Simulation summary

Q: What does DFT-r2SCAN give for Ag3Zn2Ga in P21/m?
A: The cell volume is 191.8 Å³, the number of formula units Z is 2 and the volume per atom is 15.98 Å³.

Q: What does OFR2 give for PrRu4P12 in Im-3?
A: The cell volume is 524.3 Å³ and the number of atoms in the cell is 34.

Task: estimate the DFT-PBEsol result for cubic ScGa₃N₄ in Pm-3m, cubic.
Answer: cell volume 79.95 Å³ and number of formula units Z 1

Task: estimate the DFT-r2SCAN result for TlAlMo2O8 in P-3m1.
Answer: cell volume (Z = 1) 197.5 Å³

Q: What does r²SCAN+rVV10 give for anti-PbO-type CoSe?
A: The cell volume is 73.52 Å³ and the number of atoms in the cell is 4.

Q: What does r²SCAN+U give for triclinic BaNiTiO₄ in P1, triclinic?
A: The cell volume is 846.3 Å³ and the number of formula units Z is 10.

Q: What does DFT-PBEsol give for hexagonal UPdGe in P-62m, hexagonal?
A: The cell volume is 169.1 Å³ and the number of atoms in the cell is 9.

Task: estimate the DFT-r2SCAN result for tetragonal HgBa₂CuO₄ in P4/mmm, tetragonal.
Answer: cell volume (Z = 1) 145.9 Å³

Task: estimate the PET-OMAD-S (machine-learned potential) result for tetragonal SrIrAl₄Si₂ in P4/mmm, tetragonal.
Answer: cell volume (Z = 1) 146.5 Å³ and volume per atom 18.32 Å³

Task: estimate the DFT-r2SCAN result for tetragonal Ca₂Pd₆As₂P₃ in I4/mmm, tetragonal.
Answer: cell volume (Z = 2) 445.4 Å³ and volume per atom 17.13 Å³

Q: What does r²SCAN+rVV10 give for orthorhombic Hg₄AsI₅ in Cmce, orthorhombic?
A: The cell volume is 2893 Å³, the number of formula units Z is 8 and the volume per atom is 36.16 Å³.

Task: estimate the DFT-r2SCAN result for cubic HfRuIrIn in F-43m, cubic.
Answer: cell volume 266.2 Å³ and number of atoms in the cell 16

Q: What does GFN1-xTB (tight binding) give for γ-CuI in F-43m?
A: The cell volume is 237.5 Å³ and the number of atoms in the cell is 8.

Task: estimate the r²SCAN+rVV10 result for orthorhombic KAlTeSe in Fmmm, orthorhombic.
Answer: cell volume (32 atoms) 924.2 Å³

Q: What does PET-OMat-S (machine-learned potential) give for pyrite PdSe₂?
A: The cell volume (12 atoms) is 247.8 Å³ and the volume per atom is 20.65 Å³.

Task: estimate the r²SCAN+rVV10 result for trigonal Sb₂Se₂BrCl in P3m1, trigonal.
Answer: cell volume 173.6 Å³ and number of formula units Z 1